At the r2SCAN meta-GGA level, tetragonal La2MgAg3In4 intermetallic (No. 115) shows a width of hyperbolic range of 0.00 eV and a mean interband ε2 from 800 to 2500 nm of 28.

At the r2SCAN meta-GGA level, Hf2Ni3AuAl2 (P3m1) shows an absorption of a small sphere in water (400 to 700 nm) of 12 μm²/μm³ and an absorption of a small sphere in water (700 to 1350 nm) of 7.2 μm²/μm³.

According to HSE06 hybrid DFT, rhombohedral FeNi2AsO6 (No. 146) has a calculated band gap of 3.09 eV.

According to HSE06 with spin–orbit coupling, electrons in anti-Ruddlesden-Popper Sr4P2O has a Seebeck coefficient at 300 K (doping 1e+18 per cm³) of -360 μV/K, a Seebeck coefficient at 300 K (doping 1e+19 per cm³) of -175 μV/K and a Seebeck coefficient at 300 K (doping 1e+20 per cm³) of -50 μV/K.

At the r2SCAN meta-GGA level, SrAuZn2Si (Imm2) shows a permittivity at 633 nm (ε1) of -3.0 and a permittivity at 633 nm (ε2) of 19.

At the HSE06 hybrid DFT level, rhombohedral MgCd3S3Te (No. 160) shows a calculated band gap of 1.99 eV.

At the r²SCAN+SOC level, tetragonal LaMnIn5 intermetallic (No. 123) (under biaxial strain of +1% in the (100) plane) shows a magnetic moment of 0.47 μB/atom.

At the HSE06 hybrid DFT level, triclinic CrV5P6O24 (No. 1) shows a calculated band gap of 1.91 eV.

At the r2SCAN meta-GGA level, Zn2O(SO4) (C2/m) (remark: has imaginary modes) shows a most imaginary phonon frequency of -50 cm-1, a highest phonon frequency of 1283 cm-1 and a highest longitudinal phonon frequency at gamma of 1282 cm-1.

According to DFT (PBEsol), rhombohedral mercury iridium fluoride (HgIrF6) (No. 148) has a transverse speed of sound in a polycrystal of 1.058 km/s and an elastic Debye temperature of 145.8 K.

At the HSE06+D3(BJ) level, a sheet of hexagonal AsSeCl (No. 186) (1L) shows a calculated smallest direct gap of 2.715 eV.

According to r2SCAN meta-GGA, monoclinic AgBOF2 (No. 14) has an energy above hull of 0.0 meV/atom, a cohesive energy of 4.93 eV/atom and a density of 4.92 g/cm³.

According to DFT (PBEsol), monoclinic Hg4SSe3 (No. 12) has a formation energy of -0.09 eV/atom.

According to r2SCAN meta-GGA, HfTaNb14 (Cmmm) has an interband ε2 (0.5 eV) of 105, an interband ε2 (0.75 eV) of 36, an interband ε2 (1 eV) of 18, an interband ε2 (1.25 eV) of 16, an interband ε2 (1.5 eV) of 15 and an interband ε2 (2 eV) of 14.

At the r²SCAN+rVV10 with HSE06 band edges level, Fd-3m Si(110) on Pnma GdAlO3(001) (remark: 4f levels left out) shows a valence offset (film less substrate) of 4.43 eV and a conduction offset (film less substrate) of -1.29 eV. In experiments on the interface of Si with GdAlO3 (hexagonal), the conduction band offset is 2.1 eV (GdAlO3's edge is the higher, film, internal photoemission).

At the r²SCAN+rVV10 level, non-crystalline titanium yttrium oxide (Y/(Ti+Y) = 0.12) (remark: a learned potential made the glass) shows a density of 4.13 g/cm³.